Simulation summary

Formula, Symmetry, Theory, Result
tetragonal SrMgCdSi₂, P4₂/mmc, DFT-PBEsol, cell volume V 218.6 Å³; number of formula units Z 2; volume per atom 21.86 Å³
BP, R-3m, DFT-PBE, unit cell volume (hexagonal axes) 141.6 Å³; number of atoms in the cell 12; volume per atom 11.80 Å³
cubic Y₆Al₂C, Fm-3m, DFT-r2SCAN, volume of the unit cell (Z = 4) 913.7 Å³; volume per atom 25.38 Å³
orthorhombic SnGe₂, C222₁, DFT-r2SCAN, unit-cell volume (Z = 8) 580.8 Å³
K2Zn3S4, Ibam, DFT-PBE, unit cell volume 851.4 Å³; number of atoms in the cell 36; volume per atom 23.65 Å³
triclinic Zr₃₂N₄₃, P-1, DFT-r2SCAN, cell volume 1023 Å³; number of formula units Z 1
tetragonal Ba₂Pd₄GaAs₃, P-4m2, DFT-r2SCAN, volume of the conventional unit cell 210.7 Å³; number of formula units Z 1; volume per atom 21.07 Å³
trigonal Pt₃Se₄Te₂, P-3m1, PBE+D3(BJ), conventional cell volume (9 atoms) 191.0 Å³
monoclinic SeOF₂, P2₁/m, r2SCAN+D3(BJ), volume of the unit cell (Z = 2) 125.8 Å³; volume per atom 15.73 Å³
Ba5Dy8Zn4O21, I4/m, DFT-r2SCAN, conventional cell volume (76 atoms) 1077 Å³
BiMg2O2(AsO4), Cmcm, DFT-r2SCAN, conventional cell volume 521.6 Å³; number of formula units Z 4
monoclinic Ga₆PN₃Sb₂, Cm, SevenNet-0 (machine-learned potential), volume of the conventional unit cell 490.0 Å³; number of formula units Z 2
monoclinic S₃O₄Cl₆, C2, r2SCAN+D4, unit cell volume (Z = 2) 618.0 Å³
monoclinic LiTiCl₄, C2, r2SCAN+rVV10, unit cell volume 513.6 Å³; number of atoms in the cell 24; volume per atom 21.40 Å³
trigonal ordered Ga₂.₅Al₀.₅As₂N, P3m1, DFT-r2SCAN, unit-cell volume (12 atoms) 224.7 Å³
rhombohedral PbCdTe₂, R-3m, DFT-PBEsol, unit cell volume (hexagonal axes) 358.1 Å³; number of atoms in the cell 12
body-centered cubic Au, -, vdW-DF3-opt2, unit cell volume 35.10 Å³; number of atoms in the cell 2
orthorhombic LaRuGeSi₂, Fmm2, DFT-r2SCAN, unit cell volume 374.3 Å³; number of atoms in the cell 20
rhombohedral BaGa₂HfO₆, R-3, DFT-PBEsol, "unit-cell volume (hexagonal axes, 30 atoms) 445.9 Å³; volume per atom 14.86 Å³"
AgAuS, Ima2, rev-vdW-DF2, cell volume V 542.0 Å³; number of formula units Z 8
CaReH8, Cm, DFT-r2SCAN, cell volume V (20 atoms) 169.4 Å³
IrIn2, Fm-3m, BLYP, volume of the unit cell (12 atoms) 280.4 Å³
triclinic C₁₆H₁₂N₂OS, P-1, r2SCAN+rVV10, conventional cell volume (64 atoms) 640.0 Å³
rhombohedral ordered Sc₀.₅Al₀.₅N, R-3m, vdW-DF-cx, "unit cell volume (hexagonal axes, 12 atoms) 118.6 Å³"
rhombohedral GaB₄N₅, R3m, GFN1-xTB (tight binding), volume of the unit cell (hexagonal axes) 209.3 Å³; number of formula units Z 3; volume per atom 6.978 Å³
trigonal Ti₂Ru₃Ga, P-3m1, MACE-MPA-0 (machine-learned potential), conventional cell volume 171.4 Å³; number of formula units Z 2
cubic BaTiO₃, -, DFT-r2SCAN, conventional cell volume (5 atoms) 63.70 Å³
trigonal SnSi₃, P3m1, DFT-PBEsol, cell volume V 93.13 Å³; number of formula units Z 1; volume per atom 23.28 Å³
orthorhombic Y₂PSe, Cmcm, DFT-PBEsol, volume of the unit cell 365.2 Å³; number of formula units Z 4; volume per atom 22.83 Å³
MgZnSiGeO6, R3, rigid-ion Morse (force field), volume of the conventional unit cell (hexagonal axes) 284.3 Å³; number of atoms in the cell 30
rhombohedral FrBiCl₆, R-3, DFT-r2SCAN, "unit cell volume (hexagonal axes, Z = 3) 780.7 Å³"
CsYS2, P63/mmc, DFT-r2SCAN, conventional cell volume 232.7 Å³; number of formula units Z 2